LDA gives Sc3CoAg2 (Cmmm) a unit-cell volume of 409.0 Å³ and a number of atoms in the cell of 24.
HSE06 predicts that Gd7HfV7SiO32 (Fmm2) has a unit cell volume (192 atoms) of 2561 Å³ and a volume per atom of 13.34 Å³.
r2SCAN gives LuRh3B2 (P6/mmm) a unit cell volume (Z = 1) of 77.19 Å³.
rev-vdW-DF2 predicts that TiAs2O6F2 (P-3m1) has a unit cell volume (Z = 1) of 155.7 Å³.
CHGNet 0.3.0 (machine-learned potential) gives TiVO4 (Cmmm) a conventional cell volume (12 atoms) of 126.1 Å³ and a volume per atom of 10.51 Å³.
PBEsol gives BaAl2PtSi (I4mm) a unit cell volume of 205.3 Å³ and a number of formula units Z of 2.
r2SCAN predicts that Pt4Si (P63/mmc) has a unit cell volume (10 atoms) of 150.4 Å³.
r2SCAN+U predicts that K2LiCrCl6 (P-3m1) has a unit-cell volume (10 atoms) of 247.0 Å³.
r2SCAN gives ScHf2Zn9 (R-3m) a unit cell volume (hexagonal axes, Z = 3) of 569.2 Å³.
r2SCAN predicts that Ta6SnSb (Pm-3) has a cell volume V of 147.4 Å³ and a number of atoms in the cell of 8.
HSE06 predicts that CaCdHf2O6 (R-3) has a unit cell volume (hexagonal axes, Z = 6) of 801.6 Å³.
LDA predicts that BiNO2F6 (Cmmm) (remark: doubtful: it relaxed to a cell whose proportions differ from the given one's by over 8%) has a unit cell volume (Z = 2) of 248.8 Å³.